At the DFT (r2SCAN) level, Y$_{2}$BiTeO$_{8}$ (Cmmm, #65) shows a volume of 14 Å³/atom. At the r2SCAN with HSE06 band edges level, La on the Ca site in huntite (CaMg$_{3}$(CO$_{3}$)$_{4}$) (remark: further charges may be stable) shows a zero phonon line (hole capture at charge -1) of 5.42 eV, a relaxation energy (hole capture at charge -1) of 1.75 eV, a mean phonon energy (hole capture at charge -1) of 102 meV, a lower bound on the Huang Rhys factor (hole capture at charge -1) of 17.2, a classical barrier to nonradiative capture (hole capture at charge -1) of 1.91 eV and an emission peak if radiative (hole capture at charge -1) of 3.66 eV. At the DFT (r2SCAN) level, Ti$_{3}$CAs (Cmcm, #63) shows a formation energy of -1.0 eV/atom. At the DFT (r2SCAN) level, MgCu$_{2}$Au (Pmmn, #59) shows a field gradient Vzz (Mg) of 0.24 ×10²¹ V/m², a field gradient's asymmetry (Mg) of 0.21, a quadrupole coupling size (Mg) of 1.17 MHz, a highest NQR line (Mg) of 0.347 MHz, a field gradient Vzz (Cu) of 0.95 ×10²¹ V/m² and a field gradient's asymmetry (Cu) of 0.90.